First-principles data

* MnNiZnGa in F4̄3m, No. 216: r²SCAN states at the Fermi level 0.39 per eV per atom
* Pd₆Ge₂Si in P6̄, No. 174: r²SCAN energy of formation -0.58 eV/atom